| Crystal | Symmetry | Functional | Result |
|---|---|---|---|
| YHfTaO6 | C2/c, monoclinic | DFT (r2SCAN) | volume of the unit cell (Z = 4) 454.3 Å³ |
| wurtzite cadmium(II) selenide | - | DFT (PBE) | volume of the unit cell 119.4 Å³; number of atoms in the cell 4; volume per atom 29.84 Å³ |
| CsYZnSe3 | Cmcm | DFT (LDA) | volume of the unit cell 667.2 Å³; number of formula units Z 4 |
| GaP2 | Pa-3, cubic | PET-OMat-S (machine-learned potential) | volume of the unit cell (12 atoms) 219.4 Å³ |
| K2Li4BiAs | Pmm2, orthorhombic | r2SCAN+SOC | volume of the unit cell 209.6 Å³; number of atoms in the cell 8; volume per atom 26.20 Å³ |
| La7InAl7ZrO24 | Cm, monoclinic | r2SCANh | volume of the unit cell (80 atoms) 894.4 Å³; volume per atom 11.18 Å³ |
| ordered FrCl0.4I0.6 | C2/m, monoclinic | hybrid DFT (HSE06) | volume of the unit cell 1113 Å³; number of atoms in the cell 20 |
| CoAlCrBSe6 | P-3, trigonal | r2SCAN+rVV10 | volume of the unit cell 1625 Å³; number of atoms in the cell 80 |